Computed values

| crystal | space group | functional | N_4d(E<sub>F</sub>) of Ag in states/(eV·Ag atom) | N_5s(E<sub>F</sub>) of In in states/(eV·In atom) | N_5p(E<sub>F</sub>) of In in states/(eV·In atom) | N_6s(E<sub>F</sub>) of Bi in states/(eV·Bi atom) | N_6p(E<sub>F</sub>) of Bi in states/(eV·Bi atom) |
|---|---|---|---|---|---|---|---|
| AgInBi | F-43m | r2SCAN+rVV10 | 0.078 | 0.23 | 0.36 | 0.066 | 0.58 |